Computed values

Crystal, Symmetry, Method, Result, measured
monoclinic Mg5CdS6, C2/m, r2SCAN meta-GGA, ε(0) 17, -
ZnInGaS4, I-4, r2SCAN meta-GGA, CBM effective mass 0.25 m₀, -
tetragonal ordered Sc2Ga2.5Al0.5, P4/m, r2SCAN meta-GGA, density of electronic states g(E) within roughly 0.4 eV on either side of the Fermi level 0.438 states/eV per atom, -
monoclinic Li2Sr2UTe5, C2/m, r2SCAN+rVV10, energy above the convex hull 39 meV per atom; cohesive energy (E_coh) 4.01 eV per atom; D_calc 5.62 g cm⁻³; heat of formation with spin-orbit effects included -1.438 eV per atom, -
CaCuSn4, Cmcm, r2SCAN meta-GGA, volume 25 Å^3/atom, -
scheelite ZrGeO4, -, r2SCAN shifted to the HSE06 gap, real part of the refractive index at 589 nm with the electric field perpendicular to c 2.08; real part of the refractive index for E ∥ c at 589 nm 2.03, -
defect stannite HgIn2Te4, -, vdW-DF-cx, G (polycrystalline average) 14.4 GPa; effective isotropic Young modulus Y 37.2 GPa; isotropic Poisson ratio ν 0.288; C11 41.8 GPa; C12 26.8 GPa; C13 22.0 GPa, "C11 43.1 GPa (defect stannite, single crystal, ultrasonic pulse superposition), C12 25.4 GPa (defect stannite, single crystal, 77 K, ultrasonic), C13 21.8 GPa (defect stannite, single crystal, 77 K, ultrasonic)"
K3Cr(AsO4)2, P-3m1, r2SCAN+U, energy above the convex hull 41 meV per atom; D_calc 3.72 g cm⁻³, -